{"compound": "HfFe₅", "space_group": "#65", "method": "PBEsol+SOC", "remark": "another spin order may be lower", "net moment [μB/formula unit]": 10.12}
{"compound": "boron phosphate (BPO₄)", "space_group": "#1", "method": "r²SCAN", "net moment [μB/formula unit]": 0.00}
{"compound": "Tm₃ScV₄Ge₄", "space_group": "#99", "method": "r²SCAN", "remark": "4f moments left out", "net moment [μB/formula unit]": 0.00}
{"compound": "KWN2", "space_group": "I-42d", "method": "r²SCAN", "net moment [μB/formula unit]": 0.00}
{"compound": "In19P14Te7", "space_group": "P31m", "method": "r2SCAN+rVV10", "net moment [μB/formula unit]": 0.00}
{"compound": "Pb2(CO3)I2", "space_group": "P21/c", "method": "r2SCAN+rVV10", "net moment [μB/formula unit]": 0.00}
{"compound": "Cs₂K₃Zn₅As₅", "space_group": "#8", "method": "r2SCAN+rVV10", "net moment [μB/formula unit]": 0.00}
{"compound": "NiAs-type chromium monotelluride", "space_group": "#194", "method": "DFT-LDA", "net moment [μB/formula unit]": 3.46}
{"compound": "barium tetraborate (BaB₄O₇)", "space_group": "#18", "method": "r²SCAN", "net moment [μB/formula unit]": 0.00}
{"compound": "LaScFe4", "space_group": "F-43m", "method": "GGA-PBEsol", "remark": "another spin order may be lower", "net moment [μB/formula unit]": 6.75}
{"compound": "CdAl2S4", "space_group": "I-42m", "method": "r2SCAN+rVV10", "net moment [μB/formula unit]": 0.00}
{"compound": "double perovskite Sr₂InTaO₆", "method": "GGA-PBE", "net moment [μB/formula unit]": 0.00}
{"compound": "Ti₁₀In₉Ge₁₀", "space_group": "#4", "method": "r²SCAN", "net moment [μB/formula unit]": 0.00}
{"compound": "LiPr2OsO6", "space_group": "P21/c", "method": "r²SCAN", "remark": "4f moments left out", "net moment [μB/formula unit]": 0.00}
{"compound": "Pt₅Be₄Cd", "space_group": "#123", "method": "r²SCAN", "net moment [μB/formula unit]": 0.00}
{"compound": "PtNO₂F₆", "space_group": "#65", "method": "rev-vdW-DF2", "net moment [μB/formula unit]": 0.99}